Simulation summary

compound, space group, theory, remark, result
monoclinic AgCuCd4, C2/m, DFT-r2SCAN, -, volume of the unit cell 221.4 Å³; number of atoms in the cell 12
orthorhombic BaGa2Te4, Cccm, r²SCAN+rVV10, -, volume of the unit cell 977.8 Å³; number of atoms in the cell 28
trigonal SbAl3N2P2, P3m1, DFT-PBEsol, -, volume of the unit cell 123.5 Å³; number of formula units Z 1
Ti3Ga, P4/mmm, DFT-PBEsol, doubtful: it relaxed to a cell whose proportions differ from the given one's by over 8%, volume of the unit cell 64.11 Å³; number of formula units Z 1
trigonal Rb3Na2NpF9, P-3m1, DFT-r2SCAN, -, volume of the unit cell (15 atoms) 268.8 Å³
orthorhombic BSe, Fmm2, rev-vdW-DF2, -, volume of the unit cell 264.1 Å³; number of atoms in the cell 16
tetragonal NbAs, I41md, DFT-r2SCAN, -, volume of the unit cell 140.6 Å³; number of atoms in the cell 8; volume per atom 17.58 Å³
orthorhombic PdAu4In2, Cmmm, DFT-r2SCAN, -, volume of the unit cell (Z = 2) 270.5 Å³